Calculated properties

## RuSbO₄ (space group P2/c)
HSE06 hybrid DFT results
sizes of the largest moments within atomic spheres (Ru): 0.65 μB

## ZrAg₂KF₈ (space group P1̄)
HSE06 hybrid DFT results
sizes of the largest moments within atomic spheres (Ag): 0.30 μB
sizes of the largest moments within atomic spheres (F): 0.17 μB

## CoTlNaCl₄ (space group P2₁/m)
HSE06 hybrid DFT results
sizes of the largest moments within atomic spheres (Co): 2.58 μB

## Ta₆Fe₂Ba₃O₂₁ (space group C2/c)
HSE06 hybrid DFT results
sizes of the largest moments within atomic spheres (Fe): 3.98 μB
sizes of the largest moments within atomic spheres (O): 0.11 μB